Simulation summary

With DFT-HSE06, we obtain for an interstitial hydrogen atom (H_i) in double perovskite Ba2InNbO6 a transition level above valence band (+1/-1) of 4.04 eV and a transition level below conduction band (+1/-1) of 1.08 eV.

With DFT-r2SCAN, we obtain for orthorhombic Pd7 Se4 [P2_12_12] an electron phonon coupling lambda of 0.40, a three lowest branches share of lambda of 12 %, a superconducting temperature of 0.20 K, a superconducting temperature anisotropic of 0.21 K, a superconducting temperature by McMillan's formula of 0.24 K and a superconducting temperature by Allen and Dynes formula of 0.24 K.

Experimentally, V3Ge (Pm-3n) has a formation enthalpy of -0.3659 eV/atom (cubic, 298 K). Calculations on A15 V3Ge [Pm-3n] with PET-OMATPES (a learned potential that was trained on r2SCAN), at its own relaxed structure and not DFT's yield an energy of formation of -0.37 eV/atom.

Calculations on hexagonal Al1 Cu1 Ni1 [P6_3/mmc] with DFT-r2SCAN yield a theoretical band gap of 0.00 eV.

With DFT-r2SCAN, we obtain for monoclinic Ag1 Ba2 O6 W1 [C2/m] an electron density of states mass of 5.2 m_e, an effective density of conduction states at 300 K of 3e+20 per cm³, a distance to the next conduction band of its spin of 2.49 eV, a hole mass of 1.4 m_e, a hole density of states mass of 4.9 m_e and an effective density of valence states at 300 K of 2.7e+20 per cm³.

Calculations on C8H16N2O8S2 [P-1] (-1.5% uniaxial strain along [001], other dimensions held) with rVV10 (remark: doubtful) yield a hole mass (harmonic mean over directions) of 8.305 m_e.

With DFT-r2SCAN, we obtain for the Pd 3d level in tetragonal Cr3 N1 Pd1 [P-4m2] (reference: palladium, in space group 225) a binding energy from the Fermi level of 336.15 eV, a binding energy shift of 1.07 eV, an initial state part of the shift of 0.48 eV and a screening part of the shift of 0.59 eV.

With r2SCAN+rVV10, we obtain for monoclinic La1 Rb3 Se6 U2 [C2/m] an energy above hull of 0.0 meV/atom, a cohesive energy of 4.69 eV/atom, a density of 5.71 g/cm³ and a formation energy with spin-orbit coupling of -1.756 eV/atom.

Calculations on orthorhombic Ba2 Ge1 N2 [Cmce] with DFT-r2SCAN yield a permittivity at 633 nm (ε1) of 7.2 and a permittivity at 633 nm (ε2) of 2.9.

With DFT-r2SCAN, we obtain for hexagonal C2 Cr1 Y1 [P6_3/mmc] an energy of formation of -0.28 eV/atom.

Calculations on monoclinic Al7 Cu2 Nb2 Ta1 [Cm] with WC (remark: doubtful: it includes the strain energy of another functional's geometry) yield an energy of formation of -0.23 eV/atom.

With DFT-r2SCAN, we obtain for monoclinic Fe1 Pt2 [C2/m] a net moment of 1.30 μB/atom.

Calculations on tetragonal Mg1 O5 Sr4 [I4/mmm] with DFT-HSE06 yield a theoretical smallest direct gap of 4.626 eV.

With DFT-r2SCAN, we obtain for orthorhombic C2 Cr2 La1 [Fddd] a states at the Fermi level of 0.41 per eV per atom.

Calculations on a (001) slab of orthorhombic Cu2 Ge1 Se1 Te2 [Cmc2_1] with r2SCAN+rVV10 yield a surface energy of 0.41 J/m2.

With r2SCAN+rVV10, we obtain for trigonal Bi1 Ge1 Te3 [P-31m] (T = 600 K) a lattice thermal conductivity of 0.97 W/(m K), an isotopically pure lattice thermal conductivity of 0.97 W/(m K), a lattice thermal conductivity in 100 nm grains of 0.75 W/(m K), a lattice thermal diffusivity of 0.80 mm²/s, an isochoric heat capacity of 1.21 MJ/(m³ K) and a heat capacity weighted anharmonic linewidth percent of frequency of 3.9.